First-principles data

When orthorhombic ZrMoB2 (space group Amm2) is calculated with r²SCAN, the shear modulus μ is 179 GPa, the modulus of elasticity is 430 GPa, the Poisson's ratio (μ) is 0.20, the ρ is 7.40 g/cm^3, the bulk modulus is 238 GPa and the AU is 0.17.